When amorphous Ge0.59Ta0.31Zr0.05Te0.05Ox is calculated with r2SCAN+rVV10 (remark: a learned potential made the glass), the density d is 5.33 g/cm³.

When Pd3PtSe4 (P4_2/m, no. 84) is calculated with r²SCAN, the ρ_calc is 8.57 g/cm³, the formation energy ΔEcp relative to the most competing phases is 1 meV per atom, the energy of cohesion is 3.90 eV per atom and the density of states at the Fermi level is 0.04 per eV per atom.

We ran r²SCAN on Ti2B2C (R-3m, no. 166) and found that its ρ_calc is 4.68 g/cm³, its energy of cohesion is 6.93 eV per atom and its density of states at the Fermi level is 0.105 per eV per atom.

We ran r2SCAN+rVV10 on amorphous silicon germanium oxide (Ge/(Si+Ge) = 0.17) (remark: a learned potential made the glass) and found that its volumetric mass density is 2.572 g/cm³, its Young's modulus is 66.213 GPa, its average coordination number of the cations is 4.015, its average bond distance is 1.643 Å and its energy of formation ΔEf is -2.748 eV per atom.

We ran r²SCAN on Sr4ZnO5 (Pmn2_1, no. 31) and found that its ρ_calc is 5.12 g/cm³, its formation energy ΔEcp relative to the most competing phases is 29 meV per atom and its energy of cohesion is 4.97 eV per atom.

When amorphous Hf0.58Y0.2Nb0.16Zr0.06Ox is calculated with r2SCAN+rVV10 (remark: a learned potential made the glass), the density d is 7.72 g/cm³.

We ran rev-vdW-DF2 on NO2 (R-3) and found that its ρ_calc is 1.99 g/cm³ and its formation energy ΔEcp relative to the most competing phases is 122 meV per atom. In experiments on NO2 (solid, Im-3), the density is 1.979 g/cm³ (78 K).

When amorphous Ta0.72Si0.21Ti0.07Ox is calculated with r2SCAN+rVV10 (remark: a learned potential made the glass), the density d is 6.05 g/cm³.

We ran r2SCAN+rVV10 on In2AlPS3 (Cm) and found that its ρ_calc is 3.64 g/cm³, its formation energy ΔEcp relative to the most competing phases is 88 meV per atom and its energy of cohesion is 3.85 eV per atom.

When Ca2MoTc2O12 (C2/c, no. 15) is calculated with r²SCAN, the ρ_calc is 3.87 g/cm³, the formation energy ΔEcp relative to the most competing phases is 26 meV per atom and the energy of cohesion is 5.52 eV per atom.

When wurtzite ZnTe (P6_3mc, no. 186) is calculated with r2SCAN+rVV10, the ρ_calc is 5.68 g/cm³, the formation energy ΔEcp relative to the most competing phases is 6 meV per atom and the energy of cohesion is 2.60 eV per atom. In the lab, ZnTe (ZnS type, F-43m) shows a cohesive energy of 109 kcal/mol (atomization enthalpy at 298 K, thermochemical cycle). In the lab, ZnTe (zincblende, F-43m) shows a density of 5.7 g/cm³.

We ran r2SCAN+U on Zn7Fe22O40 (Cm, no. 8) and found that its ρ_calc is 5.13 g/cm³ and its formation energy ΔEcp relative to the most competing phases is 35 meV per atom.

We ran r²SCAN on CaIrF5 (C2/c, no. 15) and found that its ρ_calc is 5.15 g/cm³.

When amorphous La0.4Si0.35Al0.25Ox is calculated with a learned potential, the volumetric mass density is 4.260 g/cm³, the total atomic number density is 69.370 atoms/nm³ and the average coordination number of the cations is 5.333.

We ran r²SCAN on PdIrTeO6 (P-31c, no. 163) and found that its ρ_calc is 8.21 g/cm³.

When Pb5Zr2Ti3O15 (Pmm2) is calculated with GGA-PBEsol, the ρ_calc is 7.92 g/cm³ and the formation energy ΔEcp relative to the most competing phases is 25 meV per atom.

We ran r²SCAN on Ti–Mo–Pd glass (59 at.% Ti, 27 at.% Mo and 14 at.% Pd) (remark: a learned potential made the glass) and found that its volumetric mass density is 6.982 g/cm³, its CN_avg is 12.655, its average bond distance is 2.883 Å and its energy of formation ΔEf is -0.057 eV per atom.

We ran r²SCAN on olivine-type Ca2SiS4 and found that its ρ_calc is 2.27 g/cm³, its formation energy ΔEcp relative to the most competing phases is -41 meV per atom and its energy of cohesion is 4.71 eV per atom.

When Ti2Sb (P6_3/mmc, no. 194) is calculated with r²SCAN, the ρ_calc is 6.632 g/cm³, the average distance from each atom to its closest neighbor is 2.757 Å, the length of lattice vector a is 4.757 Å, the unit-cell parameter c is 5.558 Å and the average nearest-neighbor distance around Sb (CN = 11) is 2.933 Å.

When amorphous Ge62Nb26Hf12 oxide is calculated with r2SCAN+rVV10 (remark: a learned potential made the glass), the volumetric mass density is 4.446 g/cm³, the Young's modulus is 64.970 GPa, the average coordination number of the cations is 4.723, the average bond distance is 1.859 Å and the energy of formation ΔEf is -2.255 eV per atom.

We ran r²SCAN on C15 NpNi2 and found that its ρ_calc is 13.18 g/cm³, its formation energy ΔEcp relative to the most competing phases is -35 meV per atom, its energy of cohesion is 4.86 eV per atom and its density of states at the Fermi level is 0.49 per eV per atom.

When Y2AuPb (P2_1/m, no. 11) is calculated with r²SCAN, the ρ_calc is 9.072 g/cm³, the average distance from each atom to its closest neighbor is 3.016 Å, the length of lattice vector a is 6.115 Å, the lattice parameter b is 4.465 Å, the unit-cell parameter c is 8.355 Å and the cell angle beta (conventional cell) is 111.0 °.

When AlGeBi (Cc, no. 9) is calculated with r²SCAN, the ρ_calc is 5.88 g/cm³, the formation energy ΔEcp relative to the most competing phases is 64 meV per atom, the energy of cohesion is 3.19 eV per atom and the density of states at the Fermi level is 0.00 per eV per atom.

When La3Np2O10 (P-1, no. 2) is calculated with r2SCAN+U, the ρ_calc is 8.15 g/cm³.

We ran HSE on FeSi-type RuSi (P213) (+0.5% uniaxial strain along [110]) and found that its ρ_calc is 8.330 g/cm³, its average distance from each atom to its closest neighbor is 2.363 Å, its shortest center-to-vertex distance in the Si coordination polyhedron is 2.360 Å, its d_max from Si to its first coordination shell is 2.927 Å and its avg. transverse strain εT is -0.131 %. Measurements on unstrained RuSi (cubic, T^4, P213) find a density of 8.3 g/cm³.

When amorphous Sn0.66W0.18Ge0.16Ox is calculated with r2SCAN+rVV10 (remark: a learned potential made the glass), the density d is 5.96 g/cm³.

When AlWO4 (C2/m, no. 12) is calculated with r2SCAN+U, the ρ_calc is 7.67 g/cm³ and the formation energy ΔEcp relative to the most competing phases is -18 meV per atom. When AlWO4 (C2/m) is measured, the density is 7.69 g/cm³ (single crystal).

We ran r²SCAN on TiPtPd (P4/nmm, no. 129) and found that its ρ_calc is 12.53 g/cm³, its average distance from each atom to its closest neighbor is 2.665 Å, its length of lattice vector a is 3.266 Å, its unit-cell parameter c is 8.683 Å and its average of the 14 shortest interatomic distances from the Pd site is 2.912 Å.

When WB31N32 (C2, no. 5) is calculated with r2SCAN+rVV10, the ρ_calc is 2.69 g/cm³ and the energy of cohesion is 6.84 eV per atom.

When Sr3Ga2As4 (C2/c, no. 15) is calculated with r²SCAN, the ρ_calc is 4.78 g/cm³, the formation energy ΔEcp relative to the most competing phases is -6 meV per atom and the energy of cohesion is 3.56 eV per atom. In the lab, it shows a density of 4.847 g/cm³ (single crystal, 200 K, calculated from X-ray cell).

When Ti2N (P-3m1, no. 164) is calculated with r²SCAN, the ρ_calc is 4.921 g/cm³, the average distance from each atom to its closest neighbor is 2.089 Å, the length of lattice vector a is 2.991 Å, the unit-cell parameter c is 4.780 Å and the average of the 3 shortest interatomic distances from the Ti site is 2.089 Å. In experiments on Ti2N (P42/mnm), the density is 4.913 g/cm³ (X-ray density).

When Sc2Ni3 (I4/mmm, no. 139) is calculated with r²SCAN, the ρ_calc is 6.10 g/cm³, the formation energy ΔEcp relative to the most competing phases is 141 meV per atom, the energy of cohesion is 4.74 eV per atom and the density of states at the Fermi level is 0.62 per eV per atom.